Calculated properties

r²SCAN with spin–orbit coupling run on orthorhombic perovskite BaHfS3, p-type transport finished: maximum power factor divided by relaxation time at 300 K = 19 ×10¹⁰ W/(m K² s), maximum power factor divided by relaxation time at 600 K = 41 ×10¹⁰ W/(m K² s), maximum power factor divided by relaxation time at 900 K = 52 ×10¹⁰ W/(m K² s)
HSE06 with spin–orbit coupling run on Ag1 Bi1 Cl2 S1 [Cmcm], p-type transport finished: maximum power factor divided by relaxation time at 300 K = 14 ×10¹⁰ W/(m K² s), maximum power factor divided by relaxation time at 600 K = 31 ×10¹⁰ W/(m K² s), maximum power factor divided by relaxation time at 900 K = 44 ×10¹⁰ W/(m K² s)
HSE06 with spin–orbit coupling run on Sr5Sn3 [I4/mcm], holes finished: maximum power factor divided by relaxation time at 300 K = 4.8 ×10¹⁰ W/(m K² s), maximum power factor divided by relaxation time at 600 K = 4.9 ×10¹⁰ W/(m K² s), maximum power factor divided by relaxation time at 900 K = 2.1 ×10¹⁰ W/(m K² s)
HSE06 with spin–orbit coupling run on Hg2ZnSe3 [Cc], holes finished: peak thermoelectric power factor per relaxation time at 300 K for a thermopower magnitude of 100 μV/K or more = 5.8 ×10¹⁰ W/(m K² s), peak thermoelectric power factor per relaxation time at 600 K for a thermopower magnitude of 100 μV/K or more = 22 ×10¹⁰ W/(m K² s)
r²SCAN with spin–orbit coupling run on Ba2 Bi1 P1 Zn1 [P21/m], p-type transport (remark: The undoped crystal's own electrons and holes change the coefficient by 10 μV/K or more up to 10¹⁸ per cm³ at 600 K and up to 10¹⁹ at 900 K, and the second set's often at heavier doping and lower temperature too. Those values hang on the gap, and on giving electrons and holes the same relaxation time. r2SCAN usually makes a gap too narrow. HSE06 gives these bands a gap of 0.64 eV) finished: maximum power factor divided by relaxation time at 300 K = 3.8 ×10¹⁰ W/(m K² s), maximum power factor divided by relaxation time at 600 K = 11 ×10¹⁰ W/(m K² s), maximum power factor divided by relaxation time at 900 K = 17 ×10¹⁰ W/(m K² s)
r²SCAN with spin–orbit coupling run on Ge1 Ir1 Te1 [P21/c], p-type transport (remark: The undoped crystal's own electrons and holes change the coefficient by 10 μV/K or more up to 10¹⁸ per cm³ at 900 K, and the second set's often at heavier doping and lower temperature too. Those values hang on the gap, and on giving electrons and holes the same relaxation time. r2SCAN usually makes a gap too narrow. HSE06 gives these bands a gap of 1.32 eV) finished: peak thermoelectric power factor per relaxation time at 300 K for a thermopower magnitude of 100 μV/K or more = 17 ×10¹⁰ W/(m K² s)
HSE06 with spin–orbit coupling run on Ga3 Ge2 Nb1 O14 Sr3 [P321], mobile electrons finished: maximum power factor divided by relaxation time at 300 K = 6.0 ×10¹⁰ W/(m K² s), maximum power factor divided by relaxation time at 600 K = 14 ×10¹⁰ W/(m K² s), maximum power factor divided by relaxation time at 900 K = 18 ×10¹⁰ W/(m K² s)
HSE06 with spin–orbit coupling run on Al2 Ge1 O4 [Ama2], mobile electrons finished: peak thermoelectric power factor per relaxation time at 300 K for a thermopower magnitude of 100 μV/K or more = 12 ×10¹⁰ W/(m K² s)
HSE06 with spin–orbit coupling run on Ruddlesden–Popper Sr3Ti2O7, p-type transport finished: maximum power factor divided by relaxation time at 600 K = 32 ×10¹⁰ W/(m K² s), maximum power factor divided by relaxation time at 900 K = 47 ×10¹⁰ W/(m K² s)
r²SCAN with spin–orbit coupling run on Rb2LiAlBi2 [Ibam], holes (remark: The undoped crystal's own electrons and holes change the coefficient by 10 μV/K or more up to 10¹⁸ per cm³ at 600 K and up to 10¹⁹ at 900 K, and the second set's often at heavier doping and lower temperature too. Those values hang on the gap, and on giving electrons and holes the same relaxation time. r2SCAN usually makes a gap too narrow. HSE06 gives these bands a gap of 0.55 eV) finished: maximum power factor divided by relaxation time at 300 K = 5.6 ×10¹⁰ W/(m K² s), maximum power factor divided by relaxation time at 600 K = 9.3 ×10¹⁰ W/(m K² s), maximum power factor divided by relaxation time at 900 K = 13 ×10¹⁰ W/(m K² s)
HSE06 with spin–orbit coupling run on F2 O1 Zr1 [Pca21], mobile electrons finished: maximum power factor divided by relaxation time at 300 K = 22 ×10¹⁰ W/(m K² s), maximum power factor divided by relaxation time at 600 K = 31 ×10¹⁰ W/(m K² s), maximum power factor divided by relaxation time at 900 K = 33 ×10¹⁰ W/(m K² s)
HSE06 with spin–orbit coupling run on Mg1 Te4 Y2 [C2/m], p-type transport finished: maximum power factor divided by relaxation time at 300 K = 5.5 ×10¹⁰ W/(m K² s), maximum power factor divided by relaxation time at 600 K = 18 ×10¹⁰ W/(m K² s), maximum power factor divided by relaxation time at 900 K = 31 ×10¹⁰ W/(m K² s)